GdBO3 (P21/m) by r2SCAN+rVV10 => volumetric mass density 6.30 g/cm^3, energy above the convex hull of competing phases 54 meV per atom, atomisation energy per atom 7.14 eV/atom